[DFT-r2SCAN] As2Ni3Zr in C2/m, monoclinic: energy of formation = -0.62 eV per atom
[r2SCAN + SOC] BaCaGeO4 in P2_1/m, monoclinic, electron transport: Seebeck coefficient at 300 K (doping 1e+18 per cm³) = -396 μV/K, Seebeck coefficient at 300 K (doping 1e+19 per cm³) = -207 μV/K, Seebeck coefficient at 300 K (doping 1e+20 per cm³) = -66 μV/K
[DFT-r2SCAN] AcMg2N4Nb in Pmn2_1, orthorhombic: mean Bader basin volume (Mg) = 5.5 Å³, mean Bader basin volume (Ac) = 23.9 Å³, mean Bader basin volume (Nb) = 12.0 Å³, mean Bader basin volume (N) = 19.1 Å³
[r2SCAN + SOC] Cs2H6NaSc in Fm-3m, cubic: valence spin splitting = 0.00 meV, valence spin splitting coefficient α = 0.00 eV Å, conduction spin splitting = 0.00 meV, conduction spin splitting coefficient α = 0.00 eV Å
[DFT-HSE06] AlFGeSr in P3m1, trigonal: calculated least direct gap = 1.91 eV
[r2SCAN with HSE06 band edges] GaAl3P4 in P-43m, C on P's site: transition level above valence band (0/-1) = 0.12 eV, transition level below conduction band (0/-1) = 2.19 eV
[DFT-PBEsol] Mo3Te4 in R-3: energy of formation = -0.26 eV per atom
[r2SCAN+U] CrHoO6Te in P-31c, trigonal, at 300 K: lattice thermal conductivity = 12 W/(m K), isotopically pure lattice thermal conductivity = 12 W/(m K), lattice thermal conductivity in 100 nm grains = 7.3 W/(m K), lattice thermal diffusivity = 4.8 mm²/s, isochoric heat capacity = 2.49 MJ/(m³ K), heat capacity weighted anharmonic linewidth percent of frequency = 0.76
[HSE06 + SOC] AgCuIn2Te4 in I-42m, electrons: highest power factor over relaxation time (300 K) = 3.5 ×10¹⁰ W/(m K² s), highest power factor over relaxation time (600 K) = 12 ×10¹⁰ W/(m K² s), highest power factor over relaxation time (900 K) = 24 ×10¹⁰ W/(m K² s)
[r2SCAN+rVV10 shifted to the HSE06 gap] BaCuGdSeTe2 in Cmcm, orthorhombic: calculated onset above band gap = 0.51 eV, onset of direct absorption at 10 per μm = 2.71 eV, direct absorption at 589 nm = 3.2 per μm, efficiency of an ideal solar cell 0.5 μm thick by direct absorption = 17.4 %
[DFT-r2SCAN] Y5Fe4CoB5 in P4/n: shear modulus = 53 GPa, Young's modulus = 133 GPa
[r2SCAN+rVV10] At2Br3Cs6 in C2/m, monoclinic: electrons per atom (filled shells, Cs 5p) = 6.0, band centre from the Fermi level (filled shells, Cs 5p) = -10.75 eV, electrons per atom (filled shells, At 6p) = 5.7, band centre from the Fermi level (filled shells, At 6p) = -3.88 eV, electrons per atom (filled shells, Br 4p) = 5.8, band centre from the Fermi level (filled shells, Br 4p) = -4.70 eV